DFT results

Within DFT-PBEsol, an atomically thin sheet of silver fluoride is found to have a mean in-plane Young's modulus of the sheet of 17.67 N/m.